Simulation summary

Compound; Space group; Method; Remark; Result
barium manganese copper arsenide BaMnCuAs₂; Cccm, orthorhombic; DFT-r2SCAN; -; "unit cell volume 442.6 Å³; number of atoms in the cell 20"
intermetallic Pt₄NiAl₂Co₃; Amm2, orthorhombic; r2SCAN+rVV10; -; unit cell volume (20 atoms) 262.8 Å³
Cl4 H2 Li1 Rb1; I222, orthorhombic; PBEsol+D3; -; "unit cell volume 347.7 Å³; number of formula units Z 2"
MgZn5S3Te3; P3m1; DFT-PBEsol; -; "unit cell volume (12 atoms) 289.4 Å³; volume per atom 24.12 Å³"
ordered Sn₀.₅Ge₀.₅Te; P4/mmm, tetragonal; DFT-r2SCAN; -; "unit cell volume 118.1 Å³; number of atoms in the cell 4"
beta-zinc pyrovanadate; C2/m, monoclinic; CHGNet 0.3.0 (machine-learned potential); doubtful: it relaxed to a cell whose proportions differ from the given one's by over 8%; unit cell volume (22 atoms) 279.0 Å³
intermetallic Mo₂Co₂Al; Immm, orthorhombic; DFT-r2SCAN; -; unit cell volume (10 atoms) 132.6 Å³
zinc aluminum arsenide ZnAl₈As₉; P3m1, trigonal; DFT-r2SCAN; -; unit cell volume (Z = 1) 410.9 Å³
Bi1 K2 Mg2 Sb1; P4mm, tetragonal; DFT-PBEsol; -; unit cell volume (6 atoms) 191.6 Å³
thallium calcium chromium fluoride TlCaCrF₆; Imma, orthorhombic; r2SCAN+U; -; unit cell volume (Z = 4) 557.6 Å³
intermetallic CoAu₂Pd; P4/mmm, tetragonal; EAM (force field); -; unit cell volume (4 atoms) 59.64 Å³
cobalt aluminum germanide Co₂AlGe; Fm3̄m, cubic; DFT-r2SCAN; -; unit cell volume (16 atoms) 183.6 Å³
magnesium yttrium selenide MgY₂Se₄; R3̄m, rhombohedral; PET-OMAD-S+D3(BJ) (machine-learned potential); -; unit cell volume (hexagonal axes, Z = 3) 598.0 Å³
intermetallic La₃Rh₂NiSn₃; P6̄2m, hexagonal; DFT-r2SCAN; -; "unit cell volume 203.7 Å³; number of formula units Z 1"
Mn2 Na3 O12 Sb3; P2, monoclinic; r2SCAN+U; -; unit cell volume (Z = 1) 272.2 Å³
magnesium zinc oxide MgZn₂O₃; Cmc2₁, orthorhombic; DFT-PBEsol; -; "unit cell volume 284.5 Å³; number of atoms in the cell 24; volume per atom 11.86 Å³"
Ru7Ge3Si; P-6m2; MACE-MPA-0 (machine-learned potential); -; "unit cell volume (11 atoms) 161.8 Å³; volume per atom 14.71 Å³"
intermetallic MoAl₂; Cmmm, orthorhombic; DFT-HSE06; -; "unit cell volume 179.7 Å³; number of formula units Z 4; volume per atom 14.97 Å³"
Ca5Zn2; C2/c; DFT-r2SCAN; -; unit cell volume (Z = 4) 932.7 Å³
intermetallic Sc₃Zr₂Bi₃; P6₃/mcm, hexagonal; DFT-PBE; -; unit cell volume (Z = 2) 391.7 Å³
calcium lanthanum germanide Ca₂LaGe₄; Immm, orthorhombic; DFT-r2SCAN; -; "unit cell volume 338.4 Å³; number of formula units Z 2; volume per atom 24.17 Å³"
intermetallic TaSn₂; Fddd, orthorhombic; DFT-r2SCAN; -; "unit cell volume (Z = 16) 1073 Å³; volume per atom 22.36 Å³"
Ta7Rh6B8; P6/m; DFT-r2SCAN; -; "unit cell volume 245.7 Å³; number of atoms in the cell 21; volume per atom 11.70 Å³"
intermetallic TiAl₅TaFe₂; Cm, monoclinic; PET-OMat-S (machine-learned potential); -; "unit cell volume 266.3 Å³; number of formula units Z 2; volume per atom 14.80 Å³"